First-principles data

Task: estimate the HSE result for NbNi4Al5 (P4/mmm).
Answer: unit-cell volume (Z = 1) 126.8 Å³

Q: What does r²SCAN give for ZrSr6O8 (#225)?
A: The unit-cell volume (60 atoms) is 1044 Å³.

Q: What does r2SCAN+D4 give for TlNa4I5 (#71)?
A: The unit-cell volume is 710.1 Å³ and the number of formula units Z is 2.

Task: estimate the GGA-PBE result for ordered Cd0.5Zn0.5GeO3 (#146).
Answer: unit-cell volume (hexagonal axes, 30 atoms) 340.8 Å³

Q: What does GGA-PBEsol give for Bi2RbCsO5 (#1)?
A: The unit-cell volume is 204.1 Å³ and the number of atoms in the cell is 9.

Q: What does GFN1-xTB (tight binding) give for 33R-silicon carbide?
A: The unit-cell volume (hexagonal axes) is 745.0 Å³ and the number of formula units Z is 33.

Q: What does r²SCAN give for Heusler Ni2HfAl (Fm-3m)?
A: The unit-cell volume (16 atoms) is 220.6 Å³.

Task: estimate the HSE result for TiPt2Al5 (I4/mmm).
Answer: unit-cell volume 242.1 Å³ and number of atoms in the cell 16